Computed values

CH4CsN3 [Pnma], nitrogen 1s core state, reference: TiN, in space group 225 / DFT-r2SCAN / VBM-referenced binding energy (BE): 397.03 eV / BE shift: -0.14 eV / initial-state CLS: -2.41 eV / final-state contribution to the core-level shift: 2.26 eV
Na4PuO4(OH)3·2H2O [P-1], sodium 1s core state, reference: sodium, in space group 229 / DFT-r2SCAN / VBM-referenced binding energy (BE): 1069.83 eV / BE shift: -1.97 eV / initial-state CLS: -4.64 eV / final-state contribution to the core-level shift: 2.67 eV
La3YO6 [Ia-3], O 1s core level, reference: IrO2, in space group 136 / DFT-r2SCAN / VBM-referenced binding energy (BE): 527.40 eV / BE shift: -2.60 eV / initial-state CLS: -3.98 eV / final-state contribution to the core-level shift: 1.38 eV
chalcopyrite ZnGeAs2, arsenic 3d core state, reference: arsenic, in space group 166 / DFT-r2SCAN / VBM-referenced binding energy (BE): 40.73 eV / BE shift: -0.97 eV / initial-state CLS: -1.20 eV / final-state contribution to the core-level shift: 0.23 eV
wurtzite-derived Zn2PN3, nitrogen 1s core state, reference: TiN, in space group 225 / DFT-r2SCAN / VBM-referenced binding energy (BE): 396.41 eV / BE shift: -0.76 eV / initial-state CLS: -2.00 eV / final-state contribution to the core-level shift: 1.24 eV
2H beta-GaSe, selenium 3d5/2 core state / DFT-HSE06 / VBM-referenced binding energy (BE): 53.49 eV
scheelite-type ZrGeO4, zirconium 3d5/2 core state / DFT-HSE06 / VBM-referenced binding energy (BE): 178.36 eV
ZrSnO3 [R-3], O 1s core level / DFT-HSE06 / VBM-referenced binding energy (BE): 528.54 eV